| Crystal | Space group | Method | Result |
|---|---|---|---|
| Sc8CN3 | R-3m | r²SCAN | ρ × λ (worst axis) 54.4 ×10⁻¹⁶ Ω m² |
| BaMg4Ag2 | P42/mnm | r²SCAN | ρ × λ (worst axis) 18.4 ×10⁻¹⁶ Ω m² |
| ErMn$_{2}$Ge$_{2}$ | I4/mmm, #139 | r²SCAN | ρ × λ (worst axis) 36.6 ×10⁻¹⁶ Ω m² |
| Y5TiP6 | C2/m | r²SCAN | ρ × λ (worst axis) 36.9 ×10⁻¹⁶ Ω m² |
| YbCu$_{2}$Si$_{2}$ | I4/mmm, #139 | r²SCAN | ρ × λ (worst axis) 13.9 ×10⁻¹⁶ Ω m² |
| TiVMn$_{2}$As$_{4}$ | P2/m, #10 | r²SCAN | ρ × λ (worst axis) 24.2 ×10⁻¹⁶ Ω m²; degree of transport spin polarisation -23 % |
| BaMgGa | Pnma, #62 | r²SCAN | ρ × λ (worst axis) 28.6 ×10⁻¹⁶ Ω m² |
| Cs$_{5}$PtAs$_{2}$ | P6$_{3}$/mmc, #194 | r²SCAN+rVV10 | ρ × λ (worst axis) 177 ×10⁻¹⁶ Ω m²; degree of transport spin polarisation -99 % |